Simulation summary

At the DFT (r2SCAN) level, Ba2Ag6InAl [C2/m, No. 12] shows a field gradient Vzz (Ba) of 4.94 ×10²¹ V/m², a field gradient's asymmetry (Ba) of 0.47, a quadrupole coupling size (Ba) of 28.2 MHz, a highest NQR line (Ba) of 14.6 MHz, a field gradient Vzz (In) of 8.37 ×10²¹ V/m² and a field gradient's asymmetry (In) of 0.03.

According to hybrid DFT (HSE06), MgFeTiO4 [P4_1, No. 76] has a calculated band gap of 2.6 eV.

According to HLE17, CsTiO6I [P312, No. 149] (remark: doubtful) has a hole mass (harmonic mean over directions) of 4.103 m_e.

At the DFT (r2SCAN) level, TaW3 [Immm, No. 71] shows a rms displacement at 298 K (Ta, a) of 0.047 Å, a rms displacement at 298 K (Ta, b) of 0.047 Å, a rms displacement at 298 K (Ta, c) of 0.048 Å, a rms displacement at 298 K (W, a) of 0.047 Å, a rms displacement at 298 K (W, b) of 0.047 Å and a rms displacement at 298 K (W, c) of 0.047 Å.

At the DFT (r2SCAN) level, LaPd4Cu [P-6m2, No. 187] shows a colour CIELAB (L*) of 82, a colour CIELAB (a*) of -2, a colour CIELAB (b*) of 4 and a colour CIELAB (C*) of 4.

According to hybrid DFT (HSE06), Mn2O3(OH) [Pmc21] has a sizes of the largest moments within atomic spheres (Mn) of 3.30 μB.

At the r2SCAN + SOC level, Sr2PdTiO6 [I4/m, No. 87] (remark: The undoped crystal's own electrons and holes change the coefficient by 10 μV/K or more up to 10¹⁸ per cm³ at 600 K and up to 10¹⁹ at 900 K, and the second set's often at heavier doping and lower temperature too. Those values, of which some even have their sign reversed, hang on the gap, and on giving electrons and holes the same relaxation time. r2SCAN usually makes a gap too narrow. HSE06 gives these bands a gap of 2.27 eV) shows a undoped Seebeck coefficient (600 K) of -721 μV/K and a undoped Seebeck coefficient (900 K) of -496 μV/K.

At the DFT (r2SCAN) level, Y2IrGa6 [C2/m, No. 12] shows a resistivity times mean free path along worst axis of 23.9 ×10⁻¹⁶ Ω m².